Calculated properties

Task: estimate the MACE-MPA-0 (machine-learned potential) result for tetragonal Ag5Cu (space group No. 123).
Answer: conventional cell volume 102.2 Å³, number of atoms in the cell 6 and volume per atom 17.04 Å³

Task: estimate the BEEF-vdW result for monoclinic Sn2Ge3S2Te3 (space group No. 8) (remark: doubtful: it relaxed to a cell whose proportions differ from the given one's by over 8%).
Answer: conventional cell volume 583.0 Å³ and number of atoms in the cell 20

Task: estimate the r2SCAN meta-GGA result for cubic MgNi4Sb (space group No. 216).
Answer: conventional cell volume 315.4 Å³ and number of atoms in the cell 24

Task: estimate the r2SCAN meta-GGA result for rhombohedral Li5Sn2 (space group No. 166).
Answer: conventional cell volume (hexagonal axes, 21 atoms) 378.8 Å³ and volume per atom 18.04 Å³